Computed values

With r²SCAN, we obtain for strontium palladium silicide (SrPd2Si2) in Fddd a real relative permittivity (n² − k²) at 633 nm of -6.7 and an imaginary part of the dielectric function at 633 nm of 8.0. With PBEsol, we obtain for NbCu in P4/mmm (on the lattice of NbPt) a DOS within ~0.2 eV of EF of 0.953 states/eV per atom, a mean Fermi speed of 4.868 10⁵ m/s, a Drude plasma energy ħω_p averaged over directions of 7.132 eV, a Drude ħω_p (ab-plane component) of 7.891 eV, a c-axis Drude plasma frequency of 5.296 eV and a directionally averaged resistivity–mean free path product of 5.932 10⁻¹⁶ Ω m².